According to DFT-r2SCAN, CaZrN2 in I41/amd has a volume of 13.2 Å³/atom.

According to DFT-r2SCAN, Ta₂WCu in P4/mmm, tetragonal has a volume of 15.9 Å³/atom.

According to DFT-PBEsol, ZrSiC₂ in R3m, rhombohedral has an effective mass of electrons of 0.49 m_e.

At the DFT-PBE level, La₂YScO₆ in P3m1, trigonal shows a hole effective mass (harmonic mean over directions) of 4.180 m_e.